Simulation summary

Crystal  Space group  System  Method  Remark  Result
ClO₃SeTm (101)  Pnma, #62  terminated by O (out of SeO) over Se (out of SeO) and Cl, from the bulk band edges  r2SCAN  4f levels left out  surface electron affinity 3.05 eV
Bi₃O₇Ru (001)  C222₁, #20  terminated by 2 O over BiRu, from the bulk band edges  r2SCAN  -  surface electron affinity 4.95 eV
AgRuF6  R-3  (01-12) surface, ending in F over 2 F, from the bulk band edges  HSE06  -  surface electron affinity 6.66 eV
TiOCl  Pmmn  (001) surface, ending in Cl over Ti, from the bulk band edges  r2SCAN+U+rVV10  -  surface electron affinity 4.75 eV
tetragonal antiperovskite ClHLi₂O  -  2D slab, 2 layers  LDA  doubtful  surface electron affinity 8.69 eV
shandite-type Co₃InS₂Sn (01-15)  -  terminated by a half layer of CoSn over S, from the bulk band edges  r2SCAN  -  surface electron affinity 4.49 eV
O₈SiSn₆ (11-20)  P6₃mc, #186  terminated by 2 Sn over O, from the bulk band edges  r2SCAN  -  surface electron affinity 3.40 eV
ordered Ga₀.₂Al₀.₈N (100)  I-4, #82  7.0 Å film  PBEsol  -  surface electron affinity 5.31 eV
AlAsSiS  P3m1  sheet, 2 layers  LDA  doubtful  surface electron affinity 4.77 eV
tetragonal lanthanum vanadate (100)  I4₁/amd, #141  terminated by O over LaVO₂, from the bulk band edges  r2SCAN  -  surface electron affinity 4.14 eV
rhombohedral Sb2Te3  R-3m  (0001) surface, ending in Te over Sb, from the bulk band edges  r2SCAN+rVV10  -  surface electron affinity 4.34 eV
CdCu₄S₈Sn₂Zn (102)  P-42m, #111  terminated by S over Cu₂ZnSnS₂, from the bulk band edges  HSE06  -  surface electron affinity 4.76 eV
sulvanite-type Cu₃NbTe₄ (100)  -  terminated by a half layer of Cu over 2 Te, from the bulk band edges  r2SCAN+rVV10  -  surface electron affinity 3.47 eV
germanium phosphide (GeP)  -  2D slab, two layers, parallel, P over a deeper P  HISS  -  electron affinity 4.25 eV
Pt₃SSe₂Te₃  Cm, #8  2D slab, 1 layer  HSE06  doubtful  surface electron affinity 4.75 eV
BaCuFeLuO₅ (103)  P4mm, #99  terminated by a half layer of O over Ba, O and Fe, from the bulk band edges  HSE06  -  surface electron affinity 2.68 eV
Ba2GeNAs  P21/m  (010) surface, 6.3 Å film  HSE12  -  surface electron affinity 2.17 eV
TlSe-type InGaSe2  I4/mcm  (100) surface, 4.0 Å film  HSE06  -  surface electron affinity 5.35 eV
Hg2Zn2SeTe3  P3m1  (11-20) surface, 6.6 Å film  EV93  -  surface electron affinity 3.49 eV
Y6FeSi2S14  P3  (10-10) surface, ending in S over S and Y, from the bulk band edges  r2SCAN  -  surface electron affinity 4.21 eV
Se₆VZr₂  R-3, #148  2D slab, 1 layer  HISS  doubtful  surface electron affinity 5.32 eV
O₁₂PtSr₄Zr₃ (010)  P-1, #2  terminated by O over O and Sr₂PtZrO₂, from the bulk band edges  HSE06  -  surface electron affinity 2.89 eV
zinc azide (Zn(N₃)₂)  P2₁/c, #14  (011)-oriented surface, terminated by N (out of 3 N) over N, N, 2 N (out of 3 N) and N, from the bulk band edges  r2SCAN+rVV10  -  surface electron affinity 3.55 eV
Cl₁₈K₂Nb₆Sr (01-12)  R-3, #148  terminated by K over 2 Cl, from the bulk band edges  r2SCAN  -  surface electron affinity 3.62 eV